Simulation summary

## ZnHfN2 (No. 122)
r2SCAN results
conventional cell volume: 215.0 Å³
number of atoms in the cell: 16
volume per atom: 13.44 Å³

## Na4AgCl5 (No. 166)
SevenNet-l3i5 (machine-learned potential) results
conventional cell volume (hexagonal axes, 30 atoms): 688.0 Å³

## GeVCSn (No. 160)
LDA results
conventional cell volume (hexagonal axes): 203.6 Å³
number of formula units Z: 3

## Ta4CuGa (No. 97)
MACE-MPA-0 (machine-learned potential) results
conventional cell volume: 198.1 Å³
number of formula units Z: 2

## VCo3Ga2 (No. 65)
r²SCAN+rVV10 results
conventional cell volume: 139.4 Å³
number of atoms in the cell: 12
volume per atom: 11.62 Å³

## VGeO2 (No. 166)
PBEsol results
remark: doubtful
conventional cell volume (hexagonal axes, Z = 3): 133.7 Å³

## Na2ThI4Cl2 (No. 136)
r²SCAN+rVV10 results
conventional cell volume: 676.3 Å³
number of formula units Z: 2
volume per atom: 37.57 Å³

## AgBiNH (No. 160)
vdW-DF results
conventional cell volume (hexagonal axes): 218.2 Å³
number of atoms in the cell: 12

## Li5Pd (No. 189)
HISS+SOC results
conventional cell volume: 99.66 Å³
number of formula units Z: 1

## SnPbSeTe (No. 123)
PBEsol results
conventional cell volume: 120.5 Å³
number of atoms in the cell: 4

## InAl2B2As5 (No. 44)
PET-MAD-S 1.6 (machine-learned potential) results
conventional cell volume: 393.5 Å³
number of atoms in the cell: 20

## Mn2CrO6 (No. 136)
r²SCAN+rVV10 results
conventional cell volume (Z = 2): 165.1 Å³
volume per atom: 9.170 Å³